Computed values

Compound & Functional & Remark & Total thermal conductivity at 300 K [W/(m K)] & Electronic thermal conductivity at 300 K [W/(m K)] & Vibrational thermal conductivity at 300 K [W/(m K)] \\
\hline
amorphous Cu56B22P22 & r2SCAN meta-GGA & a learned potential made the glass; this method failed its lab check & 3.00 & 2.56 & 0.44 \\